DFT results

## ZnPo (zinc polonide) [F-43m, No. 216]
r²SCAN+rVV10 results
ratio of bulk to shear moduli (K/G): 2.25
speed of sound (longitudinal): 3.11 km s⁻¹
transverse speed of sound: 1.64 km s⁻¹
mean sound velocity vm: 1.84 km s⁻¹
Debye temperature: 174 K
minimum phonon thermal conductivity: 0.36 W/mK

## alpha-Ce3Al
optB86b-vdW results
formation energy from the elements: -0.1 eV per atom
measured: formation enthalpy = -22 kcal/mol (298 K)

## Rb2RuI2Cl4 [C2/m, No. 12]
r²SCAN+rVV10 results
magnitude of the Ru spin magnetic moment with spin-orbit coupling: 1.33 μB

## Ni3Cu [Pm-3m], (111) surface
DFT-r2SCAN results
surface formation energy: 2.0 J/m2

## AgGaSeS [Cc, No. 9]
DFT-r2SCAN results
remark: signs depend on the cell's orientation
ionic contribution to the electro-optic coefficient r51: 1.25 pm/V
ionic contribution to the electro-optic coefficient r42: -1.29 pm/V
ionic contribution to the electro-optic coefficient r13: 1.12 pm/V
ionic contribution to the electro-optic coefficient r23: -1.21 pm/V
ionic contribution to the electro-optic coefficient r53: 0.05 pm/V
ionic contribution to the electro-optic coefficient r31: -0.10 pm/V

## Zr6RhSn2 [P-62m, No. 189]
DFT-r2SCAN results
density of states at the Fermi level with spin-orbit coupling: 0.92 per eV per atom

## C5H6N2O2S [P-1, No. 2]
r²SCAN+rVV10 results
conduction-band effective mass: 3.60 m_e

## YbCdSn [P-62m, No. 189]
DFT-r2SCAN results
ε2 at 3 eV excluding the intraband (Drude) term: 20
ε2 at 5 eV excluding the intraband (Drude) term: 4.3

## monoclinic indium monoselenide [C2/m, No. 12], electron transport
r²SCAN + SOC results
Seebeck coefficient S at T = 600 K and doping concentration 1e+18 cm⁻³: -541 uV/K
Seebeck coefficient S at T = 600 K and doping concentration 1e+19 cm⁻³: -346 uV/K
Seebeck coefficient S at T = 600 K and doping concentration 1e+20 cm⁻³: -179 uV/K
Seebeck coefficient S at T = 600 K and doping concentration 1e+21 cm⁻³: -90 uV/K

## Ni2Zn3Si [Fd-3m, No. 227], (100) slab
the study of adsorption in HSE06 (starting from r²SCAN's structures) results
H adsorption energy (HSE06): -0.45 eV
energy of adsorption of CO from the Heyd–Scuseria–Ernzerhof (HSE06) functional: -1.36 eV
difference in adsorption energy (H minus CO) at the HSE06 level: 0.91 eV

## CoTi3Sn2(PO4)6 [P1, No. 1]
r²SCAN+U results
net magnetic moment μ: 0.1 Bohr magnetons per atom

## YbPtSn [P-62m, No. 189]
DFT-r2SCAN results
Yb 5d orbital occupancy per atom: 1.9
centroid of the occupied Yb 5d PDOS (EF = 0): -3.66 eV
Yb 4f orbital occupancy per atom: 13.7
centroid of the occupied Yb 4f PDOS (EF = 0): -0.33 eV
Pt 5d orbital occupancy per atom: 9.0
centroid of the occupied Pt 5d PDOS (EF = 0): -3.54 eV

## Ir3Ga2Al [P4/mmm]
DFT-PBEsol results
formation energy from the elements: -0.6 eV per atom

## Ag6GeO4(SO4) [I41/amd, No. 141], T/K = 300
DFT-r2SCAN results
50% quantile of the κL-weighted phonon frequency distribution: 36 cm⁻¹
90% quantile of the κL-weighted phonon frequency distribution: 170 cm⁻¹

## Rb2AgVS4 [Fddd, No. 70]
GW (G₀W₀@r²SCAN) results
computed direct band gap: 2.89 eV
VBM quasiparticle weight Z: 0.74
renormalisation factor Z at the conduction-band minimum: 0.70
computed Eg (with SOC): 2.80 eV
computed smallest same-k valence-to-conduction gap with SOC: 2.89 eV

## CsTe4 [P21/c]
G₀W₀@r²SCAN results
computed Eg (G0W0): 1.03 eV

## Hf10NiSnSb4 [I422, No. 97]
DFT-r2SCAN results
mean atomic volume: 21 A^3/atom

## ScZr6In [P-6m2, No. 187]
DFT-r2SCAN results
formation energy from the elements: -0.1 eV per atom

## Y2Co(SO4)2(TeO3)2 [P-1, No. 2]
r²SCAN+U results
site-projected magnetic moment of Co: 2.62 μB

## Zn2OSe [I-42d, No. 122], (110) slab, d_slab = 5.4 Å
DFT-r2SCAN results
surface formation energy: 0.6 J/m2

## Ba2Bi2O7 [Imma, No. 74], As-on-Bi substitution (AsBi) (site 1 of 2), sublattice concentration 1/8
DD-RSH-CAM results
computed largest energy gap near the Fermi level: 2.196 eV
computed E_LUMO − E_HOMO: 2.196 eV

## Li2MnF4 [P4122, No. 91]
r²SCAN+U results
remark: the magnetic order is undecided
net magnetic moment μ: 0.7 Bohr magnetons per atom

## W5Pt3 [Cmmm, No. 65]
DFT-r2SCAN results
C11: 411 GPa
C12: 256 GPa
C13: 299 GPa
C22: 436 GPa
C23: 247 GPa
C33: 421 GPa

## Ba2PtO4 [I41/acd, No. 142]
DFT-r2SCAN results
convex hull distance ΔE_hull: 42 meV atom⁻¹
cohesive energy: 5.05 eV per atom
D_calc: 8.06 g/cc
formation energy per atom including spin-orbit coupling: -2.052 eV per atom

## CsLiHgTe2 [I-4m2, No. 119], antisite Hg on the Li sublattice (HgLi), at the chemical potential limit most favorable to the defect
r²SCAN+rVV10 with HSE06 band edges results
remark: further charges may be stable
defect formation energy at mid-gap: 0.20 eV

## BaMg2S3 [P-3m1]
PET-MAD-S 1.6 (machine-learned potential) results
G_VRH: 36.26 GPa
VRH-averaged elastic modulus E: 91.18 GPa
C11: 100.0 GPa
C12: 42.56 GPa
C13: 37.36 GPa
C33: 131.7 GPa

## ordered CdIn2SnAs0.5P3.5 [Cm, No. 8], (010) slab
r²SCAN+rVV10 results
surface formation energy: 0.8 J/m2

## monoclinic Y2O3 [C2/m], at 5 GPa
DFT-HSE06 results
computed Eg: 5.7 eV
measured: Y2O3 (cubic, Ia-3) at ambient pressure: band gap = 5.6 eV

## Pd4Bi3 [I4/mmm, No. 139]
DFT-r2SCAN results
computed Eg: 0.0 eV

## Sr3CuNb2O9 [C2/m, No. 12]
r²SCAN+U+rVV10 results
mean atomic volume: 13 A^3/atom

## AgTe2Se [I4mm]
r²SCAN+rVV10 results
reflectivity (450 nm): 77 %
reflectivity (550 nm): 70 %
reflectivity (633 nm): 77 %
reflectivity (650 nm): 78 %

## AgTaBr6 [C2/m, No. 12]
r²SCAN+rVV10 results
formation energy from the elements: -0.9 eV per atom